DFT results

MnFe3 (P63/mmc)
functional: MEAM (force field)
shear modulus (VRH average): 44.55 GPa
VRH-averaged elastic modulus E: 122.3 GPa
elastic constant C11: 227.0 GPa
elastic constant C12: 144.4 GPa
elastic constant C13: 114.7 GPa
elastic constant C33: 239.0 GPa

Ti2Ru3Ga (P4/mmm)
functional: MACE-MPA-0 (machine-learned potential)
shear modulus (VRH average): 112.2 GPa
VRH-averaged elastic modulus E: 287.9 GPa
elastic constant C11: 406.4 GPa
elastic constant C12: 141.4 GPa
elastic constant C13: 120.3 GPa
elastic constant C33: 409.0 GPa

Nb2RuAg3 (P63/mmc)
functional: PET-OMat-S (machine-learned potential)
shear modulus (VRH average): 40.36 GPa
VRH-averaged elastic modulus E: 110.8 GPa
elastic constant C11: 229.1 GPa
elastic constant C12: 166.1 GPa
elastic constant C13: 85.67 GPa
elastic constant C33: 195.6 GPa

Y2Sc4AsS5 (P1)
functional: PET-MAD-S 1.6 (machine-learned potential)
shear modulus (VRH average): 51.89 GPa
VRH-averaged elastic modulus E: 131.1 GPa
highest phonon frequency at q = 0 for the cell used in the calculation: 319.2 cm-1
energy of mixing ΔE_mix (reference states: Sc6AsS5 and Y6AsS5, both in space group C2/m): 19.40 meV per atom
ν (Hill average): 0.263
longitudinal sound velocity vl (polycrystalline): 6.175 km s⁻¹

ZrHfSn (P4/nmm)
functional: PET-MAD-S 1.6 (machine-learned potential)
shear modulus (VRH average): 48.37 GPa
VRH-averaged elastic modulus E: 125.8 GPa
elastic constant C11: 131.7 GPa
elastic constant C12: 95.96 GPa
elastic constant C13: 70.67 GPa
elastic constant C33: 217.8 GPa

TiAu3 (Pmmn)
functional: EAM (force field)
shear modulus (VRH average): 26.56 GPa
VRH-averaged elastic modulus E: 75.12 GPa
ν (Hill average): 0.414
longitudinal sound velocity vl (polycrystalline): 3.460 km s⁻¹
S-wave velocity of the polycrystalline material: 1.326 km s⁻¹
θD^el: 172.3 K

Ba5SrO2S4 (C2/m)
functional: SevenNet-0 (machine-learned potential)
shear modulus (VRH average): 18.23 GPa
VRH-averaged elastic modulus E: 48.24 GPa
highest phonon frequency at q = 0 for the cell used in the calculation: 278.2 cm-1
energy of mixing ΔE_mix (reference states: Ba3OS2 and Sr3OS2, both in space group P-3m1): 2.437 meV per atom
ν (Hill average): 0.323
longitudinal sound velocity vl (polycrystalline): 3.916 km s⁻¹

CoPdN3 (R3c)
functional: PET-OMAD-S (machine-learned potential)
shear modulus (VRH average): 114.4 GPa
VRH-averaged elastic modulus E: 297.6 GPa
elastic constant C11: 416.5 GPa
elastic constant C12: 186.0 GPa
elastic constant C13: 178.1 GPa
elastic constant C33: 334.9 GPa

MgCdZnSe3 (R3m)
functional: PET-OMAD-S (machine-learned potential)
shear modulus (VRH average): 16.72 GPa
VRH-averaged elastic modulus E: 45.30 GPa
elastic constant C11: 74.30 GPa
elastic constant C12: 41.66 GPa
elastic constant C13: 36.11 GPa
elastic constant C33: 91.22 GPa

ScNi2Cd (Fm-3m)
functional: SevenNet-l3i5 (machine-learned potential)
shear modulus (VRH average): 17.75 GPa
VRH-averaged elastic modulus E: 50.84 GPa
elastic constant C11: 129.5 GPa
elastic constant C12: 121.4 GPa
elastic constant C44: 41.65 GPa
ν (Hill average): 0.432

RhCoAl2 (Fm-3m)
functional: MACE-MPA-0 (machine-learned potential)
shear modulus (VRH average): 103.0 GPa
VRH-averaged elastic modulus E: 262.3 GPa
elastic constant C11: 299.9 GPa
elastic constant C12: 138.4 GPa
elastic constant C44: 121.3 GPa
ν (Hill average): 0.273

BaMgNF (P4/nmm)
functional: PET-MAD-S 1.6+D3(BJ) (machine-learned potential)
shear modulus (VRH average): 33.69 GPa
VRH-averaged elastic modulus E: 86.61 GPa
elastic constant C11: 140.5 GPa
elastic constant C12: 20.92 GPa
elastic constant C13: 38.60 GPa
elastic constant C33: 128.2 GPa

MgSr (Pm-3m)
functional: MACE-MPA-0 (machine-learned potential)
shear modulus (VRH average): 13.89 GPa
VRH-averaged elastic modulus E: 33.84 GPa
elastic constant C11: 30.36 GPa
elastic constant C12: 14.84 GPa
elastic constant C44: 20.50 GPa
ν (Hill average): 0.218

InB3P2As2 (Cm)
functional: DFT-r2SCAN
shear modulus (VRH average): 86.14 GPa
VRH-averaged elastic modulus E: 206.4 GPa
ν (Hill average): 0.198
Vickers hardness (empirical model): 13.01 GPa
longitudinal sound velocity vl (polycrystalline): 6.955 km s⁻¹

AgZnPSO3 (P1)
functional: DFT-PBEsol
shear modulus (VRH average): 17.61 GPa
VRH-averaged elastic modulus E: 47.89 GPa
highest phonon frequency at q = 0 for the cell used in the calculation: 1029 cm-1
energy of mixing ΔE_mix (reference states: AgZnPO4 and AgZnPS4, both in space group I-4): -17.03 meV per atom
ν (Hill average): 0.360
longitudinal sound velocity vl (polycrystalline): 4.325 km s⁻¹

MgInCl5 (Immm)
functional: SevenNet-l3i5 (machine-learned potential)
shear modulus (VRH average): 12.38 GPa
VRH-averaged elastic modulus E: 32.16 GPa
ν (Hill average): 0.299
longitudinal sound velocity vl (polycrystalline): 4.038 km s⁻¹
S-wave velocity of the polycrystalline material: 2.162 km s⁻¹
θD^el: 235.8 K